Computed values

| crystal | space group | case | functional | remark | result |
|---|---|---|---|---|---|
| amorphous Al60Si25Sc15 oxynitride with 50% N | - | - | r2SCAN+rVV10 | a learned potential made the glass; this method failed its lab check; its conductivities tend to be low | Allen-Feldman thermal conductivity (600 K) 1.61 W/(m K) |
| Y2ZrIr3 | P4/mmm | -2% biaxial strain in the (001) plane | DFT-PBEsol | - | volume 18.3 Å³/atom |
| Mo$_{2}$SrO$_{6}$ | P$\bar{1}$, #2 | - | DFT-r2SCAN | the magnetic order is undecided | largest atomic moment 0.06 μB; magnetisation 0.00 T; size of the spin polarisation at Fermi level 4 %; lead of parallel spins over the best other order 0.0 meV per magnetic atom |
| MnBaP$_{2}$O$_{7}$ | P2$_{1}$/c, #14 | - | r2SCAN+U | - | mean phonon frequency (Ba) 100 cm-1; mean phonon frequency (Mn) 189 cm-1; mean phonon frequency (P) 638 cm-1; mean phonon frequency (O) 502 cm-1 |
| yttrium orthoscandate | P6$_{3}$cm, #185 | $\mathrm{Mg_{Y}}$ center, on the 4b lattice site, (x, y, z) = (1/3, 2/3, 0.04) | DFT-HSE06 | further charges may be stable | transition level above valence band (+1/-1) 0.97 eV; transition level below conduction band (+1/-1) 3.90 eV |
| CuNiCa | Imma, #74 | - | DFT-r2SCAN | - | interband ε2 (3 eV) 8.2; interband ε2 (5 eV) 4.4 |
| o-trizirconium tetranitride | - | - | AMSET without the carriers' screening of phonons (r2SCAN's bands fitted to HSE06's, with spin-orbit coupling) | - | mobility of holes at 600 K by AMSET 12 cm²/(V s); peak power factor with holes at 600 K by AMSET 3.5 μW/(cm K²); Seebeck coefficient with 10¹⁹ holes per cm³ at 600 K by AMSET 324 μV/K; peak figure of merit with holes at 600 K for an assumed lattice 0.17; mobility of holes at 600 K by AMSET along the second-best axis 13 cm²/(V s); rate at which polar phonons scatter holes in the pure crystal at 600 K 152.2 per ps |
| ThBaK$_{2}$O$_{4}$ | P2/m, #10 | - | DFT-r2SCAN | - | formation energy -2.77 eV/atom |